{"compound": "ErPdP", "space_group": "Pnma", "method": "r²SCAN", "Drude plasma frequency [eV]": 0.51, "square root of the mean-square Fermi velocity [×10⁵ m/s]": 3.42, "λ × ρ0 [×10⁻¹⁶ Ω m²]": 720, "ωp,min [eV]": 0.30, "max. plasma freq. [eV]": 0.71, "product of bulk resistivity and mean free path (ρ0λ) along the optimal axis [×10⁻¹⁶ Ω m²]": 397}
{"compound": "orthorhombic Ba2PdSi3", "space_group": "Fmmm", "method": "r²SCAN", "cell volume per atom [Å³ per atom]": 25.7}
{"compound": "monoclinic Zn30OTe24S5", "space_group": "C2", "method": "HSEsol", "calculated VBM–CBM gap [eV]": 1.38}
{"compound": "monoclinic KZnSbTe3", "space_group": "P21/m", "method": "r2SCAN+rVV10", "Zn–Te nearest-neighbor distance [Å]": 2.64, "Sb–Te nearest-neighbor distance [Å]": 2.87, "K–Te nearest-neighbor distance [Å]": 3.55}
{"compound": "NaCa2IO6", "space_group": "P21/c", "system": "Ca vacancy, in equilibrium with the phases into which the crystal would decompose", "method": "r2SCAN with HSE06 band edges", "defect formation energy at the valence band maximum (q = +3) [eV]": 2.52, "defect formation energy at the valence band maximum (q = +2) [eV]": 2.89, "defect formation energy at the valence band maximum (q = +1) [eV]": 3.67, "defect formation energy at the valence band maximum (q = -1) [eV]": 5.72, "defect formation energy at the valence band maximum (q = -2) [eV]": 7.92}
{"compound": "trigonal BaAs2O6", "space_group": "P-31m", "method": "r²SCAN", "electron effective mass mn* (density of states) [m_0]": 0.49, "effective DOS Nc (T = 300 K) [cm⁻³]": 8.5e+18, "energy separation between the two lowest conduction bands [eV]": 1.58, "mh* [m_0]": 4.4, "valence-band density-of-states effective mass [m_0]": 13, "valence-band effective DOS at 300 K [cm⁻³]": 1.2e+21}
{"compound": "triclinic Li2SnP6O18", "space_group": "P1", "method": "r²SCAN", "tin 5s occupation number per atom": 0.6, "occupied Sn 5s band centre relative to the VBM [eV]": -8.69, "tin 5p occupation number per atom": 0.9, "occupied Sn 5p band centre relative to the VBM [eV]": -6.02, "phosphorus 3p occupation number per atom": 1.2, "occupied P 3p band centre relative to the VBM [eV]": -5.75}
{"compound": "orthorhombic HfTaNbC2", "space_group": "Imm2", "system": "(001) biaxial strain, ε = +1%", "method": "r²SCAN", "distance from tantalum to the furthest atom in its first coordination sphere [Å]": 2.206, "ε⊥ (normal to the (001) plane) [%]": -0.660}
{"compound": "orthorhombic BaCa2MgSe4", "space_group": "Cmcm", "method": "r2SCAN+rVV10", "B0 [GPa]": 46}
{"compound": "triclinic C6H12MnO14P2", "space_group": "P-1", "method": "r2SCAN+U+rVV10", "elastic stiffness constant C24 [GPa]": -3.7, "elastic stiffness constant C25 [GPa]": 1.0, "elastic stiffness constant C26 [GPa]": 2.8, "elastic stiffness constant C34 [GPa]": -0.4, "elastic stiffness constant C35 [GPa]": -13.6, "elastic stiffness constant C36 [GPa]": -3.2}
{"compound": "tetragonal CdAlRhO4", "space_group": "P4122", "method": "r²SCAN", "cell volume per atom [Å³ per atom]": 11.2}
{"compound": "orthorhombic Ca2Mg2SiGe", "space_group": "Pmc21", "method": "HSE", "remark": "doubtful: the gap is so narrow that the bands may be inverted", "reciprocal of the direction-averaged inverse hole effective mass [m_0]": 0.215}
{"compound": "CuCoSnS4", "space_group": "Imma", "system": "at 300 K", "method": "r²SCAN", "third-order anharmonic force in classically sampled thermal configurations as a percent of the harmonic force": 16, "% of heat-carrying phonon scattering from 4ph processes": 7, "coherences' conductivity κC as a percentage of total lattice thermal conductivity": 3}
{"compound": "CsSmCdSe3", "space_group": "Cmcm", "method": "r2SCAN+rVV10", "remark": "4f levels left out", "calculated VBM–CBM gap [eV]": 2.56, "measured": "band gap 2.47 eV (single crystal, (010) face)"}
{"compound": "monoclinic Pr3Si2O7Cl3", "space_group": "P21", "method": "r²SCAN", "high-frequency edge of the phonon DOS [cm⁻¹]": 1087, "ωLO,max at Γ [cm⁻¹]": 1087, "⟨ωph⟩ [cm⁻¹]": 364, "Debye temperature from the first moment of the phonon density of states [K]": 698, "widest phononic band gap [cm⁻¹]": 157, "vibrational energy at 0 K [meV atom⁻¹]": 67.7}
{"compound": "hexagonal Nb4C2SbAs", "space_group": "P-6m2", "method": "r²SCAN", "elastic stiffness constant C11 [GPa]": 309, "elastic stiffness constant C12 [GPa]": 112, "elastic stiffness constant C13 [GPa]": 152, "elastic stiffness constant C33 [GPa]": 322, "elastic stiffness constant C44 [GPa]": 129}
{"compound": "orthorhombic FeWO4Cl", "space_group": "Pmmn", "system": "90° magnetic spiral", "method": "HSE", "largest local spin magnetic moment μ_spin [μB]": 4.189, "relative energy ΔE (FM start = 0) [meV per Fe atom]": -2.986}
{"compound": "NiCo6Ge", "space_group": "P-6m2", "system": "+1.5% biaxial strain in the (0001) plane, other dimensions held", "method": "GGA-PBEsol", "average nearest-neighbor distance ⟨dNN⟩ [Å]": 2.475, "minimum first-shell distance around Co [Å]": 2.472, "distance from cobalt to the furthest atom in its first coordination sphere [Å]": 2.553}
{"compound": "YTa2Ru3", "space_group": "P4/mmm", "method": "r²SCAN", "elastic stiffness constant C11 [GPa]": 365, "elastic stiffness constant C12 [GPa]": 99.8, "elastic stiffness constant C13 [GPa]": 106, "elastic stiffness constant C33 [GPa]": 322, "elastic stiffness constant C44 [GPa]": 63.2, "elastic stiffness constant C66 [GPa]": 80.1}
{"compound": "monoclinic Sr5Ag2", "space_group": "C2/c", "method": "r²SCAN", "Drude plasma frequency [eV]": 2.21, "square root of the mean-square Fermi velocity [×10⁵ m/s]": 3.03, "λ × ρ0 [×10⁻¹⁶ Ω m²]": 32.6, "ωp,min [eV]": 1.98, "max. plasma freq. [eV]": 2.47, "product of bulk resistivity and mean free path (ρ0λ) along the optimal axis [×10⁻¹⁶ Ω m²]": 27.5}
{"compound": "Co2Pt2O7", "space_group": "Fd-3m", "method": "r2SCAN+U", "unscreened Drude plasma frequency ħω_p [eV]": 1.69, "absorptance averaged over the solar spectrum in the opaque limit [%]": 71, "daylight transmission at 10 nm thickness [%]": 81, "mean interband ε″ (800–2500 nm)": 13}
{"compound": "rhombohedral Li5N", "space_group": "R-3m", "method": "r²SCAN", "E_f [eV/atom]": -0.26}
{"compound": "cubic perovskite CsCaCl3", "space_group": "Pm-3m", "method": "LDA", "E_f [eV/atom]": -2.51}
{"compound": "tetragonal Ta2WRh", "space_group": "P4/mmm", "method": "r²SCAN", "Ta–Rh nearest-neighbor distance [Å]": 2.77, "Ta–W nearest-neighbor distance [Å]": 2.77}